Computed values

Task: estimate the r2SCAN+rVV10 result for Rb2SnBr4 (Cmmm).
Answer: n-type DOS effective mass 3.1 m₀, 300 K effective density of conduction-band states N$_{C}$ 1.4e+20 per cm³, splitting between the lowest and second-lowest conduction bands 1.04 eV, hole effective mass m$_{h}$* 4.2 m₀, m*$_{DOS}$,h 7.1 m₀ and valence band effective density of states N$_{v}$ at 300 K 4.8e+20 per cm³

Q: What does PET-OMAD-S (machine-learned potential) give for Sr$_{6}$Te$_{2}$S$_{3}$Se (C2)?
A: The compression modulus is 41 GPa.

Q: What does SCAN give for AsTe (Fm-3m) (strained +2.4% in shear between [001] and [110])?
A: The computed E$_{g}$ is 0.00 eV.

Q: What does HSE06 give for LiBNH5 (Pbca)?
A: The computed E$_{g}$ is 5.67 eV.

Q: What does r2SCAN give for the (010) surface of Y$_{2}$MoO$_{6}$ (C2/c) (terminated by 2 O over 2 O, 2 O and Y)?
A: The change in distance of the outermost O atoms from the slab midplane on relaxation is -0.17 Å.

Task: estimate the r2SCAN+DMFT at 600 K with U = 7 eV result for Ti$_{2}$VO$_{4}$ (Fdd2) (u: 7.0, double counting: following, bands: r2scan, kelvin: 600).
Answer: DMFT magnetic-ion character of the band-edge states (lesser of the two edge values, 0 if there is no gap or a broad band defines it) 0.00 %

Task: estimate the r2SCAN+SOC result for HfMn$_{3}$Rh$_{4}$ (Im-3m).
Answer: spin magnetization μ₀M 1.33 T

Task: estimate the r2SCAN shifted to the HSE06 gap result for K$_{3}$PaV$_{2}$O$_{8}$ (C2/m).
Answer: long-wavelength refractive index 1.91, high-frequency relative permittivity 3.63, refractive index n (λ = 589 nm) 2.00, long-wavelength birefringence 0.057, 589 nm birefringence 0.028 and E$_{onset}$ (direct absorption, α = 1/μm) 2.69 eV